Sc2GeP (Cmcm)
functional: r²SCAN
volume-normalised absorption cross-section of a small spherical particle in water over 400–700 nm: 12 μm²/μm³
volume-normalised absorption cross-section of a small spherical particle in water over 700–1350 nm: 6.0 μm²/μm³

Sn4Se3Te, sheet, +2.25% biaxial strain in its plane
functional: SCAN+rVV10
EA: 3.46 eV

calcium nitride (P-3m1, no. 164), (10-10)-plane biaxial strain: -2.4%
functional: HSE
theoretical E_gap: 2.75 eV
measured: unstrained Ca3N2 (α, anti-bixbyite, Ia-3): band gap = 1.55 eV

Mn3Ru4Al (Pmmm, no. 47)
functional: r²SCAN
wavelength of the dip in R(λ): 520 nm
reflectivity at the dip: 55 %

LaHfSn3 (P63/mmc, no. 194)
functional: r²SCAN
La 5d partial density of states at the Fermi level per eV per La atom: 0.21
La 4f partial density of states at the Fermi level per eV per La atom: 0.095
Hf 5d partial density of states at the Fermi level per eV per Hf atom: 0.41
Sn 5s partial density of states at the Fermi level per eV per Sn atom: 0.023
Sn 5p partial density of states at the Fermi level per eV per Sn atom: 0.13

La2ScRhPd2Sn3 (Amm2)
functional: r²SCAN
La 5d partial density of states at the Fermi level per eV per La atom: 0.54
La 4f partial density of states at the Fermi level per eV per La atom: 0.057
Sc 3d partial density of states at the Fermi level per eV per Sc atom: 0.60
Rh 4d partial density of states at the Fermi level per eV per Rh atom: 0.27
Pd 4d partial density of states at the Fermi level per eV per Pd atom: 0.11
Sn 5s partial density of states at the Fermi level per eV per Sn atom: 0.016

Nb3Te4 (P63/m, no. 176), Nb-site In, 1 out of 18
functional: HISS
electronic density of states near the Fermi level (within about 0.4 eV): 0.212 states/eV per atom

SrCaPt3Zn (R3m, no. 160)
functional: r²SCAN
remark: without LO-TO splitting
top zone-centre optical mode: 218 cm⁻¹

Rb3U2NpTe6 (C2/m, no. 12)
functional: r2SCAN+rVV10
ΔE_hull: 0.0 meV per atom
cohesion energy: 4.18 eV atom⁻¹
mass density: 6.16 g/cm3
ΔEf with SOC: -1.262 eV atom⁻¹

Rb2Re3Se6 (C2/c)
functional: r2SCAN+rVV10 shifted to the HSE06 gap
long-wavelength limit of the optical refractive index n∞: 2.88
clamped-ion dielectric permittivity ε(∞): 8.31
index of refraction at 589 nm: 3.31
double refraction at long wavelengths: 0.079
double refraction for 589 nm light: 0.114
lowest photon energy with direct absorption coefficient α_dir ≥ 1 μm⁻¹: 2.12 eV

P63/mmc MgMoN2(0001)/Fm-3m Li2O(111) interface
functional: r2SCAN+rVV10
work of separation: 2.83 J/m2
shortest film–substrate distance: 1.86 angstrom
interface dipole Δ: 2.82 eV

CrSiAsO (Pmc21), at 300 K
functional: r²SCAN
phonon frequency below which 50% of the heat is carried: 59 cm⁻¹
phonon frequency below which 90% of the heat is carried: 174 cm⁻¹